{"formula": "NaSrRhH6", "sg": "F-43m, #216", "xc": "r2SCAN meta-GGA", "ratio of bulk to shear moduli (K/G)": 1.58, "compressional wave velocity [km/s]": 4.55, "shear wave velocity [km/s]": 2.67, "Debye sound velocity vD [km/s]": 2.96, "Debye temperature [K]": 391, "minimum lattice thermal conductivity [W/m-K]": 1.1}
{"formula": "WRuAg2", "sg": "I-4m2, #119", "xc": "HSE12s", "remark": "without LO-TO splitting", "highest optical phonon frequency at Γ [cm^-1]": 214}
{"formula": "KLa2PtO5", "sg": "P4/mbm, #127", "xc": "r2SCAN meta-GGA", "basal-plane hole effective mass [m_0]": 5.5, "mh* (∥ c) [m_0]": 5.7}
{"formula": "Mn2RuIr", "sg": "P4/mmm", "xc": "r2SCAN meta-GGA", "theoretical band gap Eg [eV]": 0.00}
{"formula": "CuBSeS", "sg": "Cc, #9", "xc": "HSE06 hybrid DFT", "theoretical smallest valence-to-conduction band separation at the same k-point [eV]": 2.37, "theoretical band gap including spin-orbit coupling [eV]": 2.36}
{"formula": "MgLaAgSi2", "sg": "I-4m2", "case": "neutral Si-on-Mg antisite, 25-atom cell", "xc": "r2SCAN meta-GGA", "density of states within about 0.4 eV of the Fermi energy [states/eV per atom]": 0.394}
{"formula": "wurtzite CdS(11-20) surface", "sg": "P63mc, #186", "case": "top layer CdS, then CdS, from the bulk band edges", "xc": "r2SCAN+rVV10", "surface electron affinity [eV]": 4.67, "experimental value": "CdS (P63mc): surface electron affinity = 4.5 eV (approximate value)"}
{"formula": "Ba2Ti6O13", "sg": "C2/m, #12", "case": "point defect V_O×, Wyckoff position 4i (0.13, 0, 0.62), O-rich limit", "xc": "r2SCAN+U", "total magnetic moment change ΔM [Bohr magnetons]": 2}